Computed values

DFT (r2SCAN) predicts that Au1 Co1 Cu1 In3 in No. 164 has a unit-cell volume of 232.4 Å³ and a number of formula units Z of 2.
PBE+D3 gives CeB<sub>4</sub> (cerium tetraboride) in No. 127 a unit-cell volume of 204.6 Å³ and a number of atoms in the cell of 20.
DFT (r2SCAN) predicts that In2Al2AsP3 in R3m has a unit-cell volume (hexagonal axes, 24 atoms) of 567.1 Å³ and a volume per atom of 23.63 Å³.
DFT (r2SCAN) predicts that TaON in C2/m has a unit-cell volume (Z = 8) of 323.0 Å³ and a volume per atom of 13.46 Å³.
SevenNet-0 (machine-learned potential) predicts that Al6 N5 P1 in No. 8 has a unit-cell volume of 287.0 Å³, a number of atoms in the cell of 24 and a volume per atom of 11.96 Å³.
DFT (PBEsol) predicts that Br3 Cl1 Cs1 In1 Rb2 in No. 6 has a unit-cell volume (8 atoms) of 313.3 Å³.
DFT (r2SCAN) predicts that Br2 K1 Li1 in No. 36 has a unit-cell volume (16 atoms) of 470.6 Å³.
DFT (PBE) predicts that D022 titanium trialuminide in No. 139 has a unit-cell volume of 127.6 Å³ and a number of formula units Z of 2.
DFT (PBEsol) gives Ni1 Pd1 in No. 166 a unit-cell volume (hexagonal axes) of 76.21 Å³ and a number of formula units Z of 3.
DFT (r2SCAN) predicts that Ce1 Pt2 in No. 227 has a unit-cell volume (Z = 8) of 467.5 Å³ and a volume per atom of 19.48 Å³.
r²SCAN+D4 predicts that C<sub>11</sub>H<sub>17</sub>NO<sub>3</sub> in No. 1 has a unit-cell volume (32 atoms) of 270.6 Å³ and a volume per atom of 8.456 Å³.
DFT (r2SCAN) gives Ga1 P1 Ru2 in No. 4 a unit-cell volume (Z = 2) of 109.5 Å³.
LAK gives Ge1 La2 Li2 Si2 in No. 36 a unit-cell volume (28 atoms) of 611.5 Å³.
DFT (PBEsol) predicts that Mg6 O8 Sn1 in No. 225 has a unit-cell volume of 625.7 Å³ and a number of atoms in the cell of 60.
DFT (PBEsol) predicts that C2 Si1 Sn3 in No. 156 has a unit-cell volume of 110.0 Å³, a number of atoms in the cell of 6 and a volume per atom of 18.33 Å³.
DFT (r2SCAN) predicts that CaYGa6 in Pmm2 has a unit-cell volume (8 atoms) of 158.0 Å³ and a volume per atom of 19.75 Å³.
r²SCAN+rVV10 gives Co1 Sb2 Ti1 Zn1 in No. 160 a unit-cell volume (hexagonal axes) of 318.2 Å³ and a number of formula units Z of 3.
DFT (r2SCAN) predicts that Ti2W7 in P-3m1 has a unit-cell volume (Z = 1) of 142.8 Å³.
DFT (PBEsol) predicts that B2 V3 in No. 127 has a unit-cell volume of 96.32 Å³ and a number of formula units Z of 2.
PET-OMat-S (machine-learned potential) predicts that Nb2 W1 Zn1 in No. 123 has a unit-cell volume (Z = 1) of 67.38 Å³.
DFT (r2SCAN) gives N1 Sn1 Y2 in No. 194 a unit-cell volume (Z = 2) of 166.4 Å³ and a volume per atom of 20.80 Å³.
BLYP predicts that A15 V3Pb in Pm-3n has a unit-cell volume (8 atoms) of 133.1 Å³.
DFT (r2SCAN) gives LaInTi2Sb2O12 in P2/c a unit-cell volume (Z = 2) of 453.6 Å³ and a volume per atom of 12.60 Å³.
DFT (PBE) predicts that zinc-blende CdSe in F-43m has a unit-cell volume (8 atoms) of 238.6 Å³ and a volume per atom of 29.82 Å³.
hybrid DFT (HSE06) gives La2BeB2O7 in P-421m a unit-cell volume of 260.4 Å³ and a number of atoms in the cell of 24.
DFT (LDA) predicts that BaO (barium oxide) in No. 129 has a unit-cell volume (Z = 2) of 74.86 Å³.
DFT (PBEsol) gives Ge1 Hf3 O8 in No. 115 a unit-cell volume of 328.0 Å³ and a number of formula units Z of 1.
SevenNet-l3i5 (machine-learned potential) predicts that WTaMoRu in P4mm has a unit-cell volume of 64.29 Å³ and a number of atoms in the cell of 4.
rigid-ion Morse (force field) predicts that MgGeO<sub>3</sub> (magnesium metagermanate) in No. 146 has a unit-cell volume (hexagonal axes) of 580.9 Å³, a number of atoms in the cell of 60 and a volume per atom of 9.682 Å³.
DFT (r2SCAN) gives KNbO3 in P4mm a unit-cell volume (Z = 1) of 64.91 Å³.
r²SCAN+rVV10 predicts that WTeSe3I in P-1 has a unit-cell volume of 339.4 Å³ and a number of atoms in the cell of 12.
PET-MAD-S 1.6 (machine-learned potential) predicts that Mo1 N2 Zn1 in No. 186 has a unit-cell volume of 83.97 Å³ and a number of atoms in the cell of 8.